DFT results

Calculations on BaAu3Ga (I4mm) with r2SCAN meta-GGA yield an optical reflectivity R at 450 nm of 60 %, an optical reflectivity R at 550 nm of 64 %, an optical reflectivity R at 633 nm of 52 % and an optical reflectivity R at 650 nm of 48 %.
With r2SCAN meta-GGA, we obtain for Y3Sb2S (No. 164) a bulk modulus K of 72 GPa.
With r2SCAN meta-GGA, we obtain for BaPd2SnSb (No. 129) a spectral position of the reflectivity minimum of 470 nm and a reflectance at the dip of 21 %.
With r2SCAN meta-GGA, we obtain for LaGd2Mg3CdIn2 (No. 38) a Fermi-level DOS projected onto In 5p orbitals (per eV per In atom) of 0.47.